Computed values

compound	symmetry	case	method	lowest zone-centre optic mode frequency (negative when imaginary) [cm-1]
NiAu5	P4/mmm	fixed Pt5Ni cell	hybrid DFT (HSE06)	54.45